{"compound": "Sc3Mn2IrGe3", "space_group": "Amm2", "method": "r2SCAN meta-GGA", "normalized volume derivative of the magnetic moment, (V/M)(dM/dV)": 0.75, "bulk modulus B [GPa]": 110}
{"compound": "Ba2Sr2Bi2S", "space_group": "I4/mmm", "method": "r²SCAN+rVV10 shifted to the HSE06 gap", "index of refraction at 589 nm for light polarized perpendicular to the c-axis": 3.66, "nc(589 nm)": 3.60}